r²SCAN gives RhSi3P2 [P1, triclinic] (remark: signs depend on the cell's orientation) an electronic contribution to the electro-optic coefficient r33 of 2.17 pm/V, an electronic contribution to the electro-optic coefficient r53 of 0.91 pm/V, an electronic contribution to the electro-optic coefficient r31 of 0.92 pm/V, an electronic contribution to the electro-optic coefficient r12 of 0.56 pm/V, an electronic contribution to the electro-optic coefficient r32 of -0.64 pm/V and an electronic contribution to the electro-optic coefficient r43 of -0.65 pm/V. r2SCAN and r2SCAN+rVV10 predicts that AlInAg2Se4 [I-4, tetragonal] (remark: signs depend on the cell's orientation) has an electronic contribution to the electro-optic coefficient r41 of -2.27 pm/V, an electronic contribution to the electro-optic coefficient r63 of -2.22 pm/V, an electronic contribution to the electro-optic coefficient r51 of 1.61 pm/V and an electronic contribution to the electro-optic coefficient r13 of 1.58 pm/V. r2SCAN and r2SCAN+rVV10 predicts that ordered WSe1.5S0.5 [P-6m2, hexagonal] (remark: signs depend on the cell's orientation) has an electronic contribution to the electro-optic coefficient r22 of 0.17 pm/V. r2SCAN and r2SCAN+rVV10 predicts that chalcopyrite InAlAs2 [I-42d] (remark: signs depend on the cell's orientation) has an electronic contribution to the electro-optic coefficient r63 of -2.60 pm/V and an electronic contribution to the electro-optic coefficient r41 of -2.67 pm/V. r²SCAN gives CdAl4As4Se [R3m] (remark: signs depend on the cell's orientation) an electronic contribution to the electro-optic coefficient r33 of -2.29 pm/V, an electronic contribution to the electro-optic coefficient r22 of 1.48 pm/V, an electronic contribution to the electro-optic coefficient r51 of 1.10 pm/V and an electronic contribution to the electro-optic coefficient r13 of 1.14 pm/V. r²SCAN gives Bi2Ba5O10 [Cc, monoclinic] (remark: signs depend on the cell's orientation) an electronic contribution to the electro-optic coefficient r42 of 1.59 pm/V, an electronic contribution to the electro-optic coefficient r51 of -1.38 pm/V, an electronic contribution to the electro-optic coefficient r53 of 0.80 pm/V, an electronic contribution to the electro-optic coefficient r31 of 0.74 pm/V, an electronic contribution to the electro-optic coefficient r11 of -1.88 pm/V and an electronic contribution to the electro-optic coefficient r62 of -0.38 pm/V.